Computed values

W3Ti (P4/mmm) / PBEsol with spin–orbit coupling / electrical resistivity along the a axis at 300 K: 9.5 μΩ cm / c-axis resistivity at 300 K: 9.8 μΩ cm
BaGe (Cmcm) / DFT (r2SCAN) / electrical resistivity along the a axis at 300 K: 70 μΩ cm / ρ (I ∥ b) at 300 K: 340 μΩ cm / c-axis resistivity at 300 K: 35 μΩ cm
Zr3O (R-3c) / DFT (r2SCAN) / electrical resistivity along the a axis at 300 K: 82 μΩ cm / c-axis resistivity at 300 K: 36 μΩ cm
PtSi (Cmcm) / PBEsol with spin–orbit coupling / electrical resistivity along the a axis at 300 K: 23 μΩ cm / ρ (I ∥ b) at 300 K: 47 μΩ cm / c-axis resistivity at 300 K: 19 μΩ cm; vs lab value: PtSi (Pnma): resistivity = 30 μΩ cm; PtSi (phase not stated): resistivity = 28 μΩ cm (single crystal, high-purity bulk)
AgRhMg4La2 (Amm2) / DFT (r2SCAN) / electrical resistivity along the a axis at 300 K: 54 μΩ cm / ρ (I ∥ b) at 300 K: 30 μΩ cm / c-axis resistivity at 300 K: 95 μΩ cm
Zr2ZnN (Cmcm) / DFT (r2SCAN) / electrical resistivity along the a axis at 300 K: 48 μΩ cm / ρ (I ∥ b) at 300 K: 130 μΩ cm / c-axis resistivity at 300 K: 89 μΩ cm
HgSb2 (P-3m1) / DFT (r2SCAN) / electrical resistivity along the a axis at 300 K: 39 μΩ cm / c-axis resistivity at 300 K: 29 μΩ cm
Sr2NiCuSb2 (P-6m2) / DFT (r2SCAN) / electrical resistivity along the a axis at 300 K: 16 μΩ cm / c-axis resistivity at 300 K: 790 μΩ cm
GaTa2C MAX phase / PBEsol with spin–orbit coupling / electrical resistivity along the a axis at 300 K: 15 μΩ cm / c-axis resistivity at 300 K: 58 μΩ cm
YNiIn2 (Cmcm) / DFT (r2SCAN) / electrical resistivity along the a axis at 300 K: 16 μΩ cm / ρ (I ∥ b) at 300 K: 28 μΩ cm / c-axis resistivity at 300 K: 28 μΩ cm
ThRhSi3 (I4mm) / PBEsol with spin–orbit coupling / electrical resistivity along the a axis at 300 K: 23 μΩ cm / c-axis resistivity at 300 K: 50 μΩ cm
Ru2GdSi2 (I4/mmm) / DFT-PBEsol / electrical resistivity along the a axis at 300 K: 21 μΩ cm / c-axis resistivity at 300 K: 11 μΩ cm
IrFe7 (P4/mmm) / DFT-PBEsol / electrical resistivity along the a axis at 300 K: 14 μΩ cm / c-axis resistivity at 300 K: 15 μΩ cm